{"formula": "YGe", "sg": "Cmcm", "xc": "DFT (r2SCAN)", "occupation n_4d per Y atom": 2.1, "occupied Y 4d band centre relative to E_F [eV]": -2.17, "occupation n_4s per Ge atom": 1.3, "occupied Ge 4s band centre relative to E_F [eV]": -8.77, "occupation n_4p per Ge atom": 2.9, "occupied Ge 4p band centre relative to E_F [eV]": -2.80}
{"formula": "Nb9Ni4Ge", "sg": "I4/mcm", "xc": "DFT (r2SCAN)", "occupation n_4d per Nb atom": 4.3, "occupied Nb 4d band centre relative to E_F [eV]": -2.21, "occupation n_3d per Ni atom": 8.7, "occupied Ni 3d band centre relative to E_F [eV]": -2.32, "occupation n_4s per Ge atom": 1.2, "occupied Ge 4s band centre relative to E_F [eV]": -9.68}
{"formula": "RbTl2I3", "sg": "I4/mmm", "xc": "r2SCAN+rVV10", "occupation n_4p per Rb atom": 6.0, "barycentre of the filled part of the Rb 4p band referenced to the valence band edge E_v [eV]": -10.14, "occupation n_6s per Tl atom": 2.0, "barycentre of the filled part of the Tl 6s band referenced to the valence band edge E_v [eV]": -4.08, "occupation n_6p per Tl atom": 0.9, "occupation n_5p per I atom": 5.4}
{"formula": "triclinic rubidium niobate", "xc": "DFT (r2SCAN)", "occupation n_4p per Rb atom": 6.0, "barycentre of the filled part of the Rb 4p band referenced to the valence band edge E_v [eV]": -8.84, "occupation n_4d per Nb atom": 2.6, "barycentre of the filled part of the Nb 4d band referenced to the valence band edge E_v [eV]": -3.01, "occupation n_2p per O atom": 4.9, "barycentre of the filled part of the O 2p band referenced to the valence band edge E_v [eV]": -1.71}
{"formula": "BaIr4Bi12", "sg": "Im-3", "xc": "r2SCAN+rVV10", "occupation n_5p per Ba atom": 6.0, "occupied Ba 5p band centre relative to E_F [eV]": -14.68, "occupation n_5d per Ir atom": 8.2, "occupied Ir 5d band centre relative to E_F [eV]": -3.09, "occupation n_6s per Bi atom": 1.8, "occupied Bi 6s band centre relative to E_F [eV]": -11.48}
{"formula": "Eu2RuRh4B4", "sg": "Fmmm", "xc": "DFT (r2SCAN)", "occupation n_5d per Eu atom": 1.6, "occupied Eu 5d band centre relative to E_F [eV]": -3.13, "occupation n_4f per Eu atom": 6.7, "occupied Eu 4f band centre relative to E_F [eV]": -0.42, "occupation n_4d per Ru atom": 7.2, "occupied Ru 4d band centre relative to E_F [eV]": -2.36}
{"formula": "EuAuIn4", "sg": "Cmcm", "xc": "DFT (r2SCAN)", "occupation n_5d per Eu atom": 1.7, "occupied Eu 5d band centre relative to E_F [eV]": -2.95, "occupation n_4f per Eu atom": 6.9, "occupied Eu 4f band centre relative to E_F [eV]": -0.49, "occupation n_5d per Au atom": 9.5, "occupied Au 5d band centre relative to E_F [eV]": -5.44}
{"formula": "AuZn4Ga", "sg": "Imma", "xc": "DFT (r2SCAN)", "occupation n_5d per Au atom": 9.8, "occupied Au 5d band centre relative to E_F [eV]": -5.25, "occupation n_3d per Zn atom": 10, "occupied Zn 3d band centre relative to E_F [eV]": -7.86, "occupation n_4s per Ga atom": 1.6, "occupied Ga 4s band centre relative to E_F [eV]": -6.49}
{"formula": "NbPd2Pt5", "sg": "I4/mmm", "xc": "DFT (r2SCAN)", "occupation n_4d per Nb atom": 4.0, "occupied Nb 4d band centre relative to E_F [eV]": -4.03, "occupation n_4d per Pd atom": 9.3, "occupied Pd 4d band centre relative to E_F [eV]": -2.57, "occupation n_5d per Pt atom": 8.9, "occupied Pt 5d band centre relative to E_F [eV]": -3.67}
{"formula": "Ag2AsS3", "sg": "Imm2", "xc": "DFT (r2SCAN)", "occupation n_4d per Ag atom": 9.8, "occupied Ag 4d band centre relative to E_F [eV]": -3.11, "occupation n_4s per As atom": 1.6, "occupied As 4s band centre relative to E_F [eV]": -11.87, "occupation n_4p per As atom": 2.7, "occupation n_3p per S atom": 4.7}
{"formula": "Ag4ZnGa4", "sg": "I4/mmm", "xc": "DFT (r2SCAN)", "occupation n_4d per Ag atom": 9.8, "occupied Ag 4d band centre relative to E_F [eV]": -5.43, "occupation n_3d per Zn atom": 10, "occupied Zn 3d band centre relative to E_F [eV]": -7.93, "occupation n_4s per Ga atom": 1.3, "occupied Ga 4s band centre relative to E_F [eV]": -5.98}
{"formula": "K2EuMgSb2", "sg": "Pmc21", "xc": "r2SCAN+rVV10", "occupation n_3p per K atom": 6.0, "barycentre of the filled part of the K 3p band referenced to the valence band edge E_v [eV]": -15.90, "occupation n_5d per Eu atom": 1.5, "occupation n_4f per Eu atom": 7.0, "barycentre of the filled part of the Eu 4f band referenced to the valence band edge E_v [eV]": -0.19, "occupation n_5s per Sb atom": 1.6}
{"formula": "NH4AmHP3O10", "sg": "P-1", "xc": "r2SCAN+rVV10", "occupation n_2p per N atom": 4.2, "barycentre of the filled part of the N 2p band referenced to the valence band edge E_v [eV]": -8.71, "occupation n_1s per H atom": 0.4, "barycentre of the filled part of the H 1s band referenced to the valence band edge E_v [eV]": -8.83, "occupation n_6d per Am atom": 1.1, "barycentre of the filled part of the Am 6d band referenced to the valence band edge E_v [eV]": -5.45}
{"formula": "Li2TlBi", "sg": "Fm-3m", "xc": "DFT (r2SCAN)", "occupation n_6s per Tl atom": 1.8, "barycentre of the filled part of the Tl 6s band referenced to the valence band edge E_v [eV]": -6.02, "occupation n_6p per Tl atom": 1.8, "barycentre of the filled part of the Tl 6p band referenced to the valence band edge E_v [eV]": -2.46, "occupation n_6s per Bi atom": 1.7, "barycentre of the filled part of the Bi 6s band referenced to the valence band edge E_v [eV]": -10.50}
{"formula": "RaBi2Nb2O9", "sg": "Fmm2", "xc": "DFT (r2SCAN)", "occupation n_2p per O atom": 5.0, "barycentre of the filled part of the O 2p band referenced to the valence band edge E_v [eV]": -2.16}
{"formula": "Mg30ZnNbO32", "sg": "P4/mmm", "xc": "DFT (r2SCAN)", "occupation n_3d per Zn atom": 9.9, "barycentre of the filled part of the Zn 3d band referenced to the valence band edge E_v [eV]": -7.91, "occupation n_4d per Nb atom": 3.9, "barycentre of the filled part of the Nb 4d band referenced to the valence band edge E_v [eV]": -2.25, "occupation n_2p per O atom": 5.5, "barycentre of the filled part of the O 2p band referenced to the valence band edge E_v [eV]": -5.90}
{"formula": "Sr2TiMoO6", "sg": "C2/m", "xc": "r2SCAN+U", "occupation n_3d per Ti atom": 2.0, "barycentre of the filled part of the Ti 3d band referenced to the valence band edge E_v [eV]": -4.58, "occupation n_4d per Mo atom": 3.8, "barycentre of the filled part of the Mo 4d band referenced to the valence band edge E_v [eV]": -4.08, "occupation n_2p per O atom": 5.1, "barycentre of the filled part of the O 2p band referenced to the valence band edge E_v [eV]": -3.71}
{"formula": "TaIBr3", "sg": "Immm", "xc": "r2SCAN+rVV10", "occupation n_5d per Ta atom": 3.7, "occupation n_5p per I atom": 5.2, "barycentre of the filled part of the I 5p band referenced to the valence band edge E_v [eV]": -1.97, "occupation n_4p per Br atom": 5.2, "barycentre of the filled part of the Br 4p band referenced to the valence band edge E_v [eV]": -2.93}
{"formula": "La2TiPd4Sb3", "sg": "P-4m2", "xc": "DFT (r2SCAN)", "occupation n_4d per Pd atom": 9.3, "occupied Pd 4d band centre relative to E_F [eV]": -3.64, "occupation n_5s per Sb atom": 1.5, "occupied Sb 5s band centre relative to E_F [eV]": -10.22, "occupation n_5p per Sb atom": 3.6, "occupied Sb 5p band centre relative to E_F [eV]": -3.55}
{"formula": "LiSn2As3", "sg": "Cc", "xc": "r2SCAN+rVV10", "occupation n_5s per Sn atom": 1.3, "barycentre of the filled part of the Sn 5s band referenced to the valence band edge E_v [eV]": -7.96, "occupation n_5p per Sn atom": 2.2, "occupation n_4s per As atom": 1.6, "barycentre of the filled part of the As 4s band referenced to the valence band edge E_v [eV]": -10.56, "occupation n_4p per As atom": 3.8}
{"formula": "C26H20MnN10O4S2", "sg": "P-1", "xc": "r2SCAN+rVV10", "occupation n_2p per N atom": 3.4, "barycentre of the filled part of the N 2p band referenced to the valence band edge E_v [eV]": -5.08, "occupation n_1s per H atom": 0.6, "barycentre of the filled part of the H 1s band referenced to the valence band edge E_v [eV]": -7.45, "occupation n_3p per S atom": 4.3, "barycentre of the filled part of the S 3p band referenced to the valence band edge E_v [eV]": -2.74}
{"formula": "FrYS4", "sg": "P4/nbm", "xc": "r2SCAN+rVV10", "occupation n_4d per Y atom": 1.8, "occupation n_3p per S atom": 4.5, "barycentre of the filled part of the S 3p band referenced to the valence band edge E_v [eV]": -3.45}
{"formula": "K3Mo4O13F·3H2O", "sg": "P-1", "xc": "DFT (r2SCAN)", "occupation n_3p per K atom": 6.0, "barycentre of the filled part of the K 3p band referenced to the valence band edge E_v [eV]": -10.42, "occupation n_4d per Mo atom": 3.4, "barycentre of the filled part of the Mo 4d band referenced to the valence band edge E_v [eV]": -3.58, "occupation n_2p per O atom": 4.8, "barycentre of the filled part of the O 2p band referenced to the valence band edge E_v [eV]": -1.97}
{"formula": "Cs2KCrF6", "sg": "Fm-3m", "xc": "r2SCAN+U", "occupation n_5p per Cs atom": 5.9, "barycentre of the filled part of the Cs 5p band referenced to the valence band edge E_v [eV]": -6.61, "occupation n_3p per K atom": 6.0, "barycentre of the filled part of the K 3p band referenced to the valence band edge E_v [eV]": -11.64, "occupation n_3d per Cr atom": 3.9, "barycentre of the filled part of the Cr 3d band referenced to the valence band edge E_v [eV]": -1.90}